{"formula": "orthorhombic Sr2Si", "sg": "Pnma", "xc": "DFT-r2SCAN", "stiffness matrix element C44 [GPa]": 15.6, "stiffness matrix element C55 [GPa]": 17.7, "stiffness matrix element C66 [GPa]": 27.4}
{"formula": "Li3Mn4O8", "sg": "C2/m", "xc": "r2SCAN+U", "ΔEf [eV/atom]": -2.1}
{"formula": "Bi₂GeSe₄", "sg": "R3m", "xc": "r2SCAN+rVV10", "E above hull [meV/atom]": 47, "E_coh [eV/atom]": 3.19, "theoretical density [g cm⁻³]": 7.01, "formation enthalpy with spin-orbit coupling [eV/atom]": -0.270}
{"formula": "Cs₂ThCl₄IBr", "sg": "Cm", "xc": "PET-OMat-S (machine-learned potential)", "mean atomic volume [A^3/atom]": 41}
{"formula": "Tl3Sc2SbS6", "sg": "C2/m", "xc": "DFT-r2SCAN", "stiffness matrix element C11 [GPa]": 99.2, "stiffness matrix element C12 [GPa]": 27.9, "stiffness matrix element C13 [GPa]": 33.1, "stiffness matrix element C22 [GPa]": 99.3, "stiffness matrix element C23 [GPa]": 33.2, "stiffness matrix element C33 [GPa]": 91.3}
{"formula": "Rb₄NaCu₃F₁₂", "sg": "I4/mmm", "xc": "DFT-r2SCAN", "E above hull [meV/atom]": 0.0, "E_coh [eV/atom]": 3.81, "theoretical density [g cm⁻³]": 4.61}
{"formula": "CaCoIr2Ga4", "sg": "R-3m", "xc": "DFT-r2SCAN", "mean atomic volume [A^3/atom]": 16}
{"formula": "zinc blende AlAs", "sg": "F4̄3m", "case": "Be-H pair (Be_Al–Hᵢ)", "xc": "DFT-r2SCAN", "E_bind for Be_Al¹⁻ + Hᵢ¹⁺ -> (Be_Al–Hᵢ)⁰ (positive if bound) [eV]": 0.96}
{"formula": "Sc₅Rh₂In₄", "sg": "Pbam", "case": "(100)-oriented surface, top layer Sc, then In", "xc": "DFT-r2SCAN", "E_surf [J/m^2]": 1.3}
{"formula": "TaCrB₄", "sg": "Immm", "xc": "DFT-r2SCAN", "calculated Eg [eV]": 0.0}
{"formula": "Rb₂ZnH₄", "sg": "Pnma", "case": "Li-on-Zn substitution (Li_Zn), in equilibrium with the phases into which the crystal would decompose", "xc": "r2SCAN with HSE06 band edges", "formation energy E_f of the defect with charge +1 for a Fermi level at the top of the valence band [eV]": -1.05, "formation energy E_f of the defect with charge 0 for a Fermi level at the top of the valence band [eV]": 2.15, "formation energy E_f of the defect with charge -1 for a Fermi level at the top of the valence band [eV]": 4.37}
{"formula": "SrRhSi", "sg": "P4/nmm", "xc": "DFT-r2SCAN", "theoretical density [g cm⁻³]": 4.88, "formation energy with respect to competing phases [meV/atom]": -28, "E_coh [eV/atom]": 4.81, "Fermi-level density of states [per eV per atom]": 0.43}